Calculated properties

| compound | space group | theory | theoretical band gap with spin-orbit coupling [eV] |
|---|---|---|---|
| Sc$_5$AsTe$_5$ | C2/m | HSE06 | 0.00 |
| Pt$_2$Te$_2$Se | R$\bar{3}$m | HSE06 | 0.00 |